Calculated properties

formula	symmetry	theory	remark	ΔH_f [eV per atom]
MgZr2N3 (magnesium zirconium nitride)	C2/c, #15	DFT (PBEsol)	-	-1.7
V7Ru8Ga7 intermetallic	Cmmm, #65	DFT-LDA	-	-0.3
MgGeAs2	I-42d, #122	PET-OMat-S+D3(BJ) (machine-learned potential)	-	-0.2
Bi2Te2O7	C2/m, #12	MACE-MPA-0 (machine-learned potential)	-	-1.3
NaSc(SeO3)2	Pnma, #62	DFT (PBE)	-	-1.7
Sc2VAsO8	I-4m2, #119	HSE06 hybrid DFT	-	-2.7
BaCaS4	P2/c	HSE06 hybrid DFT	-	-1.5
InSbTe2	R3m, #160	vdW-DF-cx	doubtful: it includes the strain energy of another functional's geometry	-0.1
CdAsP	Pna21, #33	r2SCAN meta-GGA	-	-0.1
Rb3Nb6SBr17	C2/c, #15	r2SCAN+rVV10	-	-1.4
K2TeBr4I2	I4/m, #87	HSE06 hybrid DFT	-	-1.1
CdZn2Sb3 (cadmium zinc antimonide)	P21/c, #14	r2SCAN meta-GGA	-	-0.1
LaAgSn2Te4	P2/m	r2SCAN+rVV10	-	-0.7
TiZn	P4/mmm	PET-MAD-S 1.6 (machine-learned potential)	-	-0.2
Ba2Pt3NbO12	C2	r2SCAN meta-GGA	-	-1.6
Pd3AgZn4	Pmmm	r2SCAN meta-GGA	-	-0.4
MnFe4Ni15	P4/mmm	r2SCAN meta-GGA	-	-0.1
ordered HfGa0.5Al1.5	R-3m, #166	DFT (PBEsol)	-	-0.5
In5GaP6 (indium gallium phosphide)	C2/m, #12	DFT (PBEsol)	-	0.0
HgCu2SbS4	I-42m, #121	HSE06 hybrid DFT	doubtful: it includes the strain energy of another functional's geometry	-0.2
paralstonite BaCa(CO3)2	-	r2SCAN meta-GGA	-	-2.4
SrZn3Si (strontium zinc silicide)	I4mm, #107	PBEsol+D3(BJ)	-	-0.3
YBi3O4Cl4	Pmm2, #25	r2SCAN+rVV10	-	-2.0
lacunar spinel AlMo4S8	F-43m, #216	r2SCAN meta-GGA	-	-1.0